compound, symmetry, theory, remark, result
rhombohedral Sr2NiMnO6, "R-3m, No. 166", r²SCAN, -, cell volume (hexagonal axes) 685.2 Å³; number of formula units Z 6; volume per atom 11.42 Å³
tetragonal sodium lanthanum titanate, "I-42m, No. 121", rev-vdW-DF2, -, cell volume (Z = 2) 231.9 Å³; volume per atom 11.60 Å³
PbSn4SiO4(PO4)2, Iba2, r2SCAN+rVV10, -, cell volume 1281 Å³; number of formula units Z 4
AcTaON2, P1, r²SCAN, -, cell volume (20 atoms) 278.2 Å³
orthorhombic Cd4SnTe5, "Imm2, No. 44", PBEsol, -, cell volume (20 atoms) 723.9 Å³
orthorhombic SrZn2Al2, "Fmmm, No. 69", PBEsol, -, cell volume (Z = 4) 398.4 Å³
orthorhombic MoNi5, "Cmmm, No. 65", HSE06, -, cell volume 133.8 Å³; number of atoms in the cell 12; volume per atom 11.15 Å³
hexagonal TaMoC2, "P-6, No. 174", PET-MAD-S 1.6 (machine-learned potential), -, cell volume (Z = 3) 138.0 Å³
Pd2Cd5Au, Cmmm, LDA, -, cell volume 274.2 Å³; number of formula units Z 2
orthorhombic cobalt ditelluride, -, r2SCAN+D4, -, cell volume (6 atoms) 132.3 Å³
monoclinic Cu2UI8, "C2/m, No. 12", r2SCAN+rVV10, -, cell volume (22 atoms) 868.8 Å³
orthorhombic LiFeSeS, "I2_12_12_1, No. 24", AM05, not the ground state; doubtful, cell volume 307.1 Å³; number of formula units Z 4
cubic PdNbSe, "P2_13, No. 198", PBEsol, -, cell volume (Z = 4) 224.1 Å³
monoclinic CsCu2Cl2I, "P2_1/m, No. 11", PET-OMAD-S+D3(BJ) (machine-learned potential), -, cell volume 301.2 Å³; number of formula units Z 2
LaBi3S6, P21/m, r2SCAN+rVV10, -, cell volume 519.2 Å³; number of formula units Z 2
hexagonal zinc silicon nitride, "P-6m2, No. 187", rev-vdW-DF2, -, cell volume 48.62 Å³; number of formula units Z 1; volume per atom 12.16 Å³
RuPt2RhNi2, C2, SevenNet-0 (machine-learned potential), -, cell volume (Z = 2) 162.8 Å³
tetragonal Mg2AgAu9, "P4/mmm, No. 123", r²SCAN, -, cell volume 208.0 Å³; number of formula units Z 1; volume per atom 17.33 Å³
monoclinic LaCuTeS, "P2_1/c, No. 14", r2SCAN+rVV10, -, cell volume (16 atoms) 373.6 Å³
monoclinic CoAgInSe3, "Cm, No. 8", r²SCAN, not the ground state, cell volume 308.5 Å³; number of atoms in the cell 12; volume per atom 25.71 Å³
monoclinic C3H5AuClN, "P2_1/m, No. 11", HSE06+D3, -, cell volume 284.3 Å³; number of atoms in the cell 22; volume per atom 12.92 Å³
Nb2Se, P4/nmm, r²SCAN, -, cell volume (6 atoms) 117.6 Å³
orthorhombic Ta6Mo5Ni, "Immm, No. 71", r²SCAN, -, cell volume (Z = 2) 390.5 Å³
monoclinic ZrCo3Ge2Si2, "Pm, No. 6", r²SCAN, -, cell volume (Z = 1) 109.3 Å³; volume per atom 13.66 Å³